Task: estimate the DFT-r2SCAN result for Fe35Ga2Al7Si26 [R-3].
Answer: unit cell volume (hexagonal axes, Z = 3) 2190 Å³

Task: estimate the DFT-HSE06 result for CdCl₂ [Fdd2, No. 43] (remark: doubtful: it relaxed to a cell whose proportions differ from the given one's by over 8%).
Answer: unit cell volume 865.8 Å³ and number of atoms in the cell 24

Q: What does DFT-r2SCAN give for LuHfB₄ [P6/mmm, No. 191]?
A: The unit cell volume is 62.88 Å³ and the number of formula units Z is 1.

Q: What does DFT-r2SCAN give for PtCu3 [Pm-3m]?
A: The unit cell volume is 50.02 Å³ and the number of formula units Z is 1.

Task: estimate the DFT-PBEsol result for Mg₂Hg₂S₃Se [P3m1, No. 156].
Answer: unit cell volume 198.8 Å³ and number of atoms in the cell 8

Task: estimate the HSE06+D3 result for Pb₉TiO₁₁ [P4, No. 75].
Answer: unit cell volume (21 atoms) 369.8 Å³

Task: estimate the PET-OMat-S (machine-learned potential) result for Ni4Mn3Fe [I4/mmm] (remark: doubtful: it relaxed to a cell whose proportions differ from the given one's by over 8%).
Answer: unit cell volume (16 atoms) 193.9 Å³

Q: What does MACE-MPA-0 (machine-learned potential) give for BaRuRhP2 [I-4m2]?
A: The unit cell volume is 203.2 Å³ and the number of atoms in the cell is 10.

Q: What does r2SCAN+rVV10 give for Cd₂SnCuO₄ [Imm2, No. 44]?
A: The unit cell volume (Z = 2) is 236.7 Å³.

Q: What does DFT-r2SCAN give for Be₅TiN₄ [Pmma, No. 51]?
A: The unit cell volume is 286.8 Å³ and the number of atoms in the cell is 40.

Task: estimate the DFT-r2SCAN result for Ti₅Sb₃ [I4/mcm, No. 140].
Answer: unit cell volume 597.7 Å³ and number of formula units Z 4

Q: What does DFT (LDA) give for AuZr₂ [I4/mmm, No. 139]?
A: The unit cell volume is 120.4 Å³ and the number of formula units Z is 2.